DFT results

Cs2CeS2Cl2 (I4/mmm) by r2SCAN+rVV10 shifted to the HSE06 gap → theoretical energy difference ΔE (absorption onset minus band gap) 0.13 eV, photon energy hν at the 10 per micron onset of direct absorption 2.71 eV, α_dir(589 nm) 4.7 per μm, theoretical maximum power conversion efficiency of a 0.5 μm thick solar cell from direct absorption 29.4 %
LiNiPt2O6 (C2/m) by r2SCAN+U shifted to the HSE06 gap → theoretical energy difference ΔE (absorption onset minus band gap) 0.18 eV, photon energy hν at the 10 per micron onset of direct absorption 2.23 eV, α_dir(589 nm) 0.00 per μm, theoretical maximum power conversion efficiency of a 0.5 μm thick solar cell from direct absorption 16.0 %
PbTiO4 (I4_1md) by r2SCAN shifted to the HSE06 gap → theoretical energy difference ΔE (absorption onset minus band gap) 0.52 eV, photon energy hν at the 10 per micron onset of direct absorption 3.68 eV, α_dir(589 nm) 0.00 per μm, theoretical maximum power conversion efficiency of a 0.5 μm thick solar cell from direct absorption 3.7 %
AgZn(SeO4)2 (C2/m) by r2SCAN shifted to the HSE06 gap → theoretical energy difference ΔE (absorption onset minus band gap) 0.16 eV, photon energy hν at the 10 per micron onset of direct absorption 2.24 eV, α_dir(589 nm) 5.8 per μm, theoretical maximum power conversion efficiency of a 0.5 μm thick solar cell from direct absorption 21.0 %
Ba3In2Te6 (C2/c) by r2SCAN+rVV10 shifted to the HSE06 gap → theoretical energy difference ΔE (absorption onset minus band gap) 0.28 eV, photon energy hν at the 10 per micron onset of direct absorption 2.57 eV, α_dir(589 nm) 0.00 per μm, theoretical maximum power conversion efficiency of a 0.5 μm thick solar cell from direct absorption 13.5 %
SrCa2Te3 (P-3m1) by r2SCAN+rVV10 shifted to the HSE06 gap → theoretical energy difference ΔE (absorption onset minus band gap) 1.04 eV, photon energy hν at the 10 per micron onset of direct absorption 3.46 eV, α_dir(589 nm) 0.00 per μm, theoretical maximum power conversion efficiency of a 0.5 μm thick solar cell from direct absorption 1.3 %
Ca6InN5 (P63/mcm) by r2SCAN shifted to the HSE06 gap → theoretical energy difference ΔE (absorption onset minus band gap) 0.43 eV, photon energy hν at the 10 per micron onset of direct absorption 2.60 eV, α_dir(589 nm) 3.3 per μm, theoretical maximum power conversion efficiency of a 0.5 μm thick solar cell from direct absorption 18.8 %
perovskite SrUO3 by r2SCAN+U shifted to the HSE06 gap → theoretical energy difference ΔE (absorption onset minus band gap) 0.46 eV, photon energy hν at the 10 per micron onset of direct absorption 3.42 eV, α_dir(589 nm) 0.00 per μm, theoretical maximum power conversion efficiency of a 0.5 μm thick solar cell from direct absorption 6.2 %
Na3RuBr7 (Cm) by r2SCAN+rVV10 shifted to the HSE06 gap → theoretical energy difference ΔE (absorption onset minus band gap) 0.16 eV, photon energy hν at the 10 per micron onset of direct absorption 1.78 eV, α_dir(589 nm) 0.068 per μm, theoretical maximum power conversion efficiency of a 0.5 μm thick solar cell from direct absorption 19.3 %
Cs3WCl7 (P4/mbm) by r2SCAN+U+rVV10 shifted to the HSE06 gap → theoretical energy difference ΔE (absorption onset minus band gap) 1.35 eV, photon energy hν at the 10 per micron onset of direct absorption 3.93 eV, α_dir(589 nm) 0.045 per μm, theoretical maximum power conversion efficiency of a 0.5 μm thick solar cell from direct absorption 4.1 %
Cs2MnAuCl6 (I4/mmm) by r2SCAN+U+rVV10 shifted to the HSE06 gap → theoretical energy difference ΔE (absorption onset minus band gap) 0.15 eV, photon energy hν at the 10 per micron onset of direct absorption 1.59 eV, α_dir(589 nm) 26 per μm, theoretical maximum power conversion efficiency of a 0.5 μm thick solar cell from direct absorption 28.0 %
Mn(SO4)(OH)·2H2O (P2_1/c) by r2SCAN+U+rVV10 shifted to the HSE06 gap → theoretical energy difference ΔE (absorption onset minus band gap) 0.19 eV, photon energy hν at the 10 per micron onset of direct absorption 4.82 eV, α_dir(589 nm) 0.00 per μm, theoretical maximum power conversion efficiency of a 0.5 μm thick solar cell from direct absorption 8.4 %
Ag2CO3 (C2/c) by r2SCAN+rVV10 shifted to the HSE06 gap → theoretical energy difference ΔE (absorption onset minus band gap) 1.26 eV, photon energy hν at the 10 per micron onset of direct absorption 4.62 eV, α_dir(589 nm) 0.00 per μm, theoretical maximum power conversion efficiency of a 0.5 μm thick solar cell from direct absorption 1.6 %
BiCuGe2S6 (C2/c) by r2SCAN shifted to the HSE06 gap with spin–orbit coupling → theoretical energy difference ΔE (absorption onset minus band gap) 0.19 eV, photon energy hν at the 10 per micron onset of direct absorption 1.95 eV, α_dir(589 nm) 13 per μm, theoretical maximum power conversion efficiency of a 0.5 μm thick solar cell from direct absorption 25.5 %
BaSrMgAs2 (Cmc2_1) by r2SCAN+rVV10 shifted to the HSE06 gap → theoretical energy difference ΔE (absorption onset minus band gap) 0.15 eV, photon energy hν at the 10 per micron onset of direct absorption 2.32 eV, α_dir(589 nm) 4.5 per μm, theoretical maximum power conversion efficiency of a 0.5 μm thick solar cell from direct absorption 24.8 %
CsAs (P-62m) by r2SCAN+rVV10 shifted to the HSE06 gap → theoretical energy difference ΔE (absorption onset minus band gap) 0.12 eV, photon energy hν at the 10 per micron onset of direct absorption 3.18 eV, α_dir(589 nm) 3.0 per μm, theoretical maximum power conversion efficiency of a 0.5 μm thick solar cell from direct absorption 27.5 %
K4AmO4 (C2/m) by r2SCAN shifted to the HSE06 gap → theoretical energy difference ΔE (absorption onset minus band gap) 0.00 eV, α_dir(589 nm) 1.5 per μm, theoretical maximum power conversion efficiency of a 0.5 μm thick solar cell from direct absorption 30.0 %
Ca6As2PN (P2_1/c) by r2SCAN+rVV10 shifted to the HSE06 gap → theoretical energy difference ΔE (absorption onset minus band gap) 0.16 eV, photon energy hν at the 10 per micron onset of direct absorption 2.46 eV, α_dir(589 nm) 1.4 per μm, theoretical maximum power conversion efficiency of a 0.5 μm thick solar cell from direct absorption 20.7 %
KLiHgS2 (I-4m2) by r2SCAN shifted to the HSE06 gap → theoretical energy difference ΔE (absorption onset minus band gap) 0.07 eV, photon energy hν at the 10 per micron onset of direct absorption 2.87 eV, α_dir(589 nm) 1.4 per μm, theoretical maximum power conversion efficiency of a 0.5 μm thick solar cell from direct absorption 21.1 %
C7H3ClN4 (P2_1/c) by r2SCAN+rVV10 shifted to the HSE06 gap → theoretical energy difference ΔE (absorption onset minus band gap) 0.01 eV, photon energy hν at the 10 per micron onset of direct absorption 2.80 eV, α_dir(589 nm) 0.00 per μm, theoretical maximum power conversion efficiency of a 0.5 μm thick solar cell from direct absorption 7.7 %
K2UPuN4 (P2/m) by r2SCAN shifted to the HSE06 gap → theoretical energy difference ΔE (absorption onset minus band gap) 0.14 eV, photon energy hν at the 10 per micron onset of direct absorption 2.15 eV, α_dir(589 nm) 6.8 per μm, theoretical maximum power conversion efficiency of a 0.5 μm thick solar cell from direct absorption 22.0 %
Sn2PoS6 (P-31m) by r2SCAN shifted to the HSE06 gap with spin–orbit coupling → theoretical energy difference ΔE (absorption onset minus band gap) 0.14 eV, photon energy hν at the 10 per micron onset of direct absorption 2.11 eV, α_dir(589 nm) 9.4 per μm, theoretical maximum power conversion efficiency of a 0.5 μm thick solar cell from direct absorption 25.4 %
CrV2O4 (I4_1/a) by r2SCAN+U shifted to the HSE06 gap → theoretical energy difference ΔE (absorption onset minus band gap) 0.32 eV, photon energy hν at the 10 per micron onset of direct absorption 2.25 eV, α_dir(589 nm) 0.00 per μm, theoretical maximum power conversion efficiency of a 0.5 μm thick solar cell from direct absorption 15.7 %
ZnIn2Se4 (P3m1) by r2SCAN+rVV10 shifted to the HSE06 gap → theoretical energy difference ΔE (absorption onset minus band gap) 0.07 eV, photon energy hν at the 10 per micron onset of direct absorption 2.10 eV, α_dir(589 nm) 10 per μm, theoretical maximum power conversion efficiency of a 0.5 μm thick solar cell from direct absorption 20.0 %